Calculated properties

PrCoGe2 (Cmcm) was studied in r²SCAN, where its energy above the convex hull equals 0.0 meV/atom, its density of states at the Fermi level equals 0.37 per eV per atom, its band-structure Sommerfeld coefficient γ_band equals 3.52 mJ/(mol K²), its mass density equals 7.62 g/cm³ and its M_tot (excl. 4f) equals 0.00 μB per formula unit.

Within r²SCAN, Ti5Nb2Pt (I4/mmm) is found to have an energy above the convex hull of 84 meV/atom, an atomisation energy per atom of 5.51 eV per atom, a density of states at the Fermi level of 1.26 per eV per atom, a band-structure Sommerfeld coefficient γ_band of 23.68 mJ/(mol K²), a mass density of 7.74 g/cm³ and an energy of formation including the spin-orbit interaction of -0.265 eV per atom.

Within r²SCAN+rVV10, BaBi4O6Br2 (I4/mmm) is found to have an energy above the convex hull of 136 meV/atom, an atomisation energy per atom of 4.04 eV per atom, a density of states at the Fermi level of 0.10 per eV per atom, a band-structure Sommerfeld coefficient γ_band of 3.1 mJ/(mol K²), a mass density of 8.03 g/cm³ and an energy of formation including the spin-orbit interaction of -1.410 eV per atom.

CaLa2Ag2Al7 intermetallic (R-3m) was studied in r²SCAN, where its energy above the convex hull equals 21 meV/atom, its atomisation energy per atom equals 3.83 eV per atom, its density of states at the Fermi level equals 0.42 per eV per atom, its band-structure Sommerfeld coefficient γ_band equals 11.9 mJ/(mol K²) and its mass density equals 4.78 g/cm³.

CaLa2Rh4As3 (P-4m2) was studied in r²SCAN, where its energy above the convex hull equals 71 meV/atom, its atomisation energy per atom equals 5.05 eV per atom, its density of states at the Fermi level equals 0.28 per eV per atom, its band-structure Sommerfeld coefficient γ_band equals 6.6 mJ/(mol K²) and its mass density equals 8.08 g/cm³.

TaGeSi (P3212) was studied in r²SCAN, where its energy above the convex hull equals 84 meV/atom, its atomisation energy per atom equals 5.80 eV per atom, its density of states at the Fermi level equals 0.40 per eV per atom, its band-structure Sommerfeld coefficient γ_band equals 2.79 mJ/(mol K²), its mass density equals 10.25 g/cm³ and its energy of formation including the spin-orbit interaction equals -0.299 eV per atom.

LaAu4Ga4 intermetallic (P4_2/nmc) was studied in r²SCAN, where its energy above the convex hull equals 55 meV/atom, its atomisation energy per atom equals 3.69 eV per atom, its density of states at the Fermi level equals 0.40 per eV per atom, its band-structure Sommerfeld coefficient γ_band equals 8.46 mJ/(mol K²), its mass density equals 11.35 g/cm³ and its energy of formation including the spin-orbit interaction equals -0.488 eV per atom.

AgAuAl intermetallic (P-6m2) was studied in r²SCAN, where its energy above the convex hull equals 110 meV/atom, its atomisation energy per atom equals 3.46 eV per atom, its density of states at the Fermi level equals 0.30 per eV per atom, its band-structure Sommerfeld coefficient γ_band equals 2.10 mJ/(mol K²), its mass density equals 10.91 g/cm³ and its energy of formation including the spin-orbit interaction equals -0.178 eV per atom.